First-principles data

compound & symmetry & system & theory & result \\
\hline
Ru₂GeSi & P2₁, no. 4 & ε_biax = +1.2% in the (010) plane & r²SCAN & volume 13.9 Å^3/atom \\
EuTa2WS6 & Amm2 & temperature: 300 & Boltzmann equation in PET-OMat, on a structure that the potential relaxed and DFT didn't & mean lattice thermal conductivity κ_L at 300 K (BTE, machine learning potential) 6.17 W/m-K; κ_ph at 300 K along the most thermally conductive direction, from the BTE using a machine learning potential (MLP) 9.12 W/m-K; lowest directional lattice thermal conductivity at 300 K from the Boltzmann transport equation with a machine-learning interatomic potential 1.90 W/m-K; ratio of largest to smallest principal lattice thermal conductivity at 300 K from the phonon Boltzmann equation with a machine-learnt potential 4.79; MLIP-BTE average κ_lat at 300 K with no isotope scattering 6.28 W/m-K; MLIP-BTE average phonon linewidth normalized by frequency at 300 K 0.61 % \\
CrPSe₂S₂ & C2/m, no. 12 & - & r2SCAN+rVV10 & DOS-weighted average of E − E_VBM over occupied S 3p states -3.87 eV \\
CaLa2Rh4Ga3 & P-4m2 & - & r²SCAN & ε_2 at 3 eV excluding the intraband (Drude) term 14; ε_2 at 5 eV excluding the intraband (Drude) term 5.5 \\